| Crystal | Symmetry | Theory | Remark | Result |
|---|---|---|---|---|
| PtPd2Au | P4/mmm | r2SCAN+SOC | - | conventional cell volume 62.28 Å³; number of atoms in the cell 4; volume per atom 15.57 Å³ |
| BiO2S3SbSr2 | P1 | HSE06 | - | conventional cell volume (9 atoms) 201.9 Å³ |
| BaGa2InZn | Imm2 | r²SCAN | - | conventional cell volume (Z = 2) 238.0 Å³ |
| K2TcF6 | P-3m1 | r²SCAN | - | conventional cell volume (Z = 1) 133.2 Å³ |
| Fe6NiPt | Fm-3m | r²SCAN | - | conventional cell volume (Z = 4) 397.4 Å³ |
| GePt2Sc | P63/mmc | r²SCAN | - | conventional cell volume 136.2 Å³; number of formula units Z 2 |
| Fe4CoNi | P4/mmm | r²SCAN | - | conventional cell volume 69.36 Å³; number of formula units Z 1 |
| C2H6P10S2 | P-1 | HSE06+D3(BJ) | - | conventional cell volume 282.1 Å³; number of formula units Z 1 |
| PtIn2GeS5 | C2/m | r2SCAN+rVV10 | - | conventional cell volume 752.8 Å³; number of formula units Z 4 |
| Cu6Pd12Sn | R-3 | r²SCAN | - | conventional cell volume (hexagonal axes) 808.3 Å³; number of formula units Z 3; volume per atom 14.18 Å³ |
| Rb3LaMo2O8 | P21 | r2SCAN+U | - | conventional cell volume (28 atoms) 509.9 Å³ |
| AgIn3Sn2Se8 | R3m | r2SCAN+rVV10 | - | conventional cell volume (hexagonal axes, Z = 3) 1134 Å³ |
| NNbO2Sr | Ima2 | vdW-DF | - | conventional cell volume 284.2 Å³; number of atoms in the cell 20 |
| O5Ta2 | Cmmm | PBEsol | - | conventional cell volume (14 atoms) 192.8 Å³ |
| Co2Fe2NiPt | Amm2 | MACE-MPA-0 (machine-learned potential) | - | conventional cell volume 147.4 Å³; number of formula units Z 2 |
| GeIr2SiTi2 | P-6m2 | r²SCAN | - | conventional cell volume 87.90 Å³; number of formula units Z 1; volume per atom 14.65 Å³ |
| GdInO3 | Pnma | r²SCAN | - | conventional cell volume 264.0 Å³; number of atoms in the cell 20; volume per atom 13.20 Å³ |
| CsO2Cl | Cmcm | LDA | - | conventional cell volume 332.9 Å³; number of formula units Z 4 |
| CGaTa2 MAX phase | - | OFR2 | - | conventional cell volume (Z = 2) 112.4 Å³ |
| CaZrO3 | R-3 | r²SCAN | - | conventional cell volume (hexagonal axes) 409.8 Å³; number of formula units Z 6 |
| Mn5Si16V3 | P222 | r²SCAN | - | conventional cell volume (24 atoms) 280.6 Å³ |
| Hf2O6W | C2/m | r2SCAN+U+rVV10 | - | conventional cell volume 214.2 Å³; number of atoms in the cell 18 |
| CoZrH3 | Cmcm | LDA | doubtful | conventional cell volume 148.7 Å³; number of formula units Z 4 |
| K2TeI2Br2 | Pmmn | PBEsol | - | conventional cell volume (14 atoms) 546.4 Å³ |
| MgO3Ta | Pm-3m | SCAN | - | conventional cell volume 62.13 Å³; number of atoms in the cell 5; volume per atom 12.43 Å³ |
| NbSn | I4/mmm | r²SCAN | - | conventional cell volume 180.6 Å³; number of atoms in the cell 8 |
| N11Sc7Ta2 | P4/mmm | r2SCAN+rVV10 | - | conventional cell volume 226.8 Å³; number of atoms in the cell 20 |
| B7Be7Os3 | Cm | r²SCAN | - | conventional cell volume 272.7 Å³; number of formula units Z 2; volume per atom 8.020 Å³ |
| NbScSn | P4/nmm | r²SCAN | - | conventional cell volume 130.1 Å³; number of atoms in the cell 6; volume per atom 21.68 Å³ |
| HfN6VZr4 | P3m1 | N12 | not the ground state; doubtful | conventional cell volume (12 atoms) 132.6 Å³; volume per atom 11.05 Å³ |
| SSe2Zn3 | I-4m2 | PBE | - | conventional cell volume 271.1 Å³; number of atoms in the cell 12; volume per atom 22.59 Å³ |
| AgBa6Na23 | Fm-3m | r²SCAN | - | conventional cell volume (Z = 4) 5147 Å³; volume per atom 42.89 Å³ |